Calculated properties

ZrIn2Al [I4/mmm]
functional: GGA-PBEsol
compression modulus: 95 GPa

Cd2 O7 Rb2 Si2 [P-31m]
functional: HSE06 hybrid DFT
calculated minimum direct energy gap: 4.69 eV
calculated energy gap including spin-orbit interaction: 4.25 eV

Ge1 Sc4 Zn3 [R-3m]
functional: r2SCAN meta-GGA
Sc 3d partial density of states at the Fermi level per eV per Sc atom: 1.20
Zn 3d partial density of states at the Fermi level per eV per Zn atom: 0.020
Ge 4s partial density of states at the Fermi level per eV per Ge atom: 0.022
Ge 4p partial density of states at the Fermi level per eV per Ge atom: 0.055

Si1 Sn1 V6 [Pm-3]
functional: r2SCAN meta-GGA
compression modulus: 186 GPa